At the r2SCAN for the defects, against the other code's G0W0 band edges level, Na2BaTa2O7 [I4/mmm] shows a p-type doping limit above G0W0's valence-band top of 2.23 eV.